compound, space group, theory, energy relative to the P4/mmm structure [meV/atom]
Sr2SSe, R3m, SCAN, 85.80